Simulation summary

Task: estimate the r²SCAN+rVV10 result for C14H8N2O4 [Pc].
Answer: electrons per atom (filled shells, C 2p) 2.7, band centre from the valence band top (filled shells, C 2p) -4.83 eV, electrons per atom (filled shells, H 1s) 0.7, band centre from the valence band top (filled shells, H 1s) -5.60 eV, electrons per atom (filled shells, O 2p) 4.5 and band centre from the valence band top (filled shells, O 2p) -3.53 eV

Task: estimate the r²SCAN+U result for CuMnV4O12 [C2].
Answer: electrons per atom (filled shells, Cu 3d) 9.1, band centre from the valence band top (filled shells, Cu 3d) -2.80 eV, electrons per atom (filled shells, Mn 3d) 5.1, band centre from the valence band top (filled shells, Mn 3d) -2.72 eV, electrons per atom (filled shells, V 3d) 2.9 and band centre from the valence band top (filled shells, V 3d) -4.77 eV

Task: estimate the r²SCAN+U+rVV10 result for KCuHgCl5 [C2/c].
Answer: electrons per atom (filled shells, K 3p) 6.0, band centre from the valence band top (filled shells, K 3p) -11.63 eV, electrons per atom (filled shells, Cu 3d) 9.3, band centre from the valence band top (filled shells, Cu 3d) -3.48 eV, electrons per atom (filled shells, Hg 5d) 10 and band centre from the valence band top (filled shells, Hg 5d) -5.44 eV

Q: What does DFT-r2SCAN give for beryllium monoxide (BeO) [P63/m]?
A: The electrons per atom (filled shells, O 2p) is 5.0 and the band centre from the valence band top (filled shells, O 2p) is -2.30 eV.

Task: estimate the DFT-r2SCAN result for Cr4SiSe8 [F-43m].
Answer: electrons per atom (filled shells, Cr 3d) 4.8, band centre from the valence band top (filled shells, Cr 3d) -1.92 eV, electrons per atom (filled shells, Si 3p) 2.2, electrons per atom (filled shells, Se 4p) 4.5 and band centre from the valence band top (filled shells, Se 4p) -2.79 eV

Q: What does DFT-r2SCAN give for PtGaO2 [R-3m]?
A: The electrons per atom (filled shells, Pt 5d) is 8.7, the band centre from the Fermi level (filled shells, Pt 5d) is -2.85 eV, the electrons per atom (filled shells, Ga 4s) is 0.5, the band centre from the Fermi level (filled shells, Ga 4s) is -8.55 eV, the electrons per atom (filled shells, Ga 4p) is 0.7 and the band centre from the Fermi level (filled shells, Ga 4p) is -6.64 eV.

Task: estimate the DFT-r2SCAN result for Pt7InGe2Bi2 [I4/mmm].
Answer: electrons per atom (filled shells, Pt 5d) 9.0, band centre from the Fermi level (filled shells, Pt 5d) -3.15 eV, electrons per atom (filled shells, In 5s) 1.1, band centre from the Fermi level (filled shells, In 5s) -6.60 eV, electrons per atom (filled shells, In 5p) 2.1 and band centre from the Fermi level (filled shells, In 5p) -4.40 eV

Task: estimate the DFT-r2SCAN result for Sr4Ca5La [P4/mmm].
Answer: electrons per atom (filled shells, La 5d) 2.7, band centre from the Fermi level (filled shells, La 5d) -0.75 eV, electrons per atom (filled shells, La 4f) 0.1 and band centre from the Fermi level (filled shells, La 4f) -0.39 eV

Task: estimate the DFT-r2SCAN result for Cs2Ti(IO3)6 [R-3].
Answer: electrons per atom (filled shells, O 2p) 4.9 and band centre from the valence band top (filled shells, O 2p) -2.20 eV

Task: estimate the r²SCAN+rVV10 result for Ba3Zn2Bi4 [C2/m].
Answer: electrons per atom (filled shells, Ba 5p) 6.0, band centre from the Fermi level (filled shells, Ba 5p) -13.84 eV, electrons per atom (filled shells, Zn 3d) 10, band centre from the Fermi level (filled shells, Zn 3d) -7.26 eV, electrons per atom (filled shells, Bi 6s) 1.8 and band centre from the Fermi level (filled shells, Bi 6s) -10.54 eV

Task: estimate the r²SCAN+U result for LuTiO3 [Cc].
Answer: electrons per atom (filled shells, O 2p) 5.0 and band centre from the valence band top (filled shells, O 2p) -5.23 eV

Task: estimate the r²SCAN+rVV10 result for Ba2MnPuSe5 [Cmc21].
Answer: electrons per atom (filled shells, Ba 5p) 6.0, band centre from the Fermi level (filled shells, Ba 5p) -12.79 eV, electrons per atom (filled shells, Mn 3d) 5.3, band centre from the Fermi level (filled shells, Mn 3d) -3.11 eV, electrons per atom (filled shells, Pu 6d) 2.4 and electrons per atom (filled shells, Pu 5f) 5.2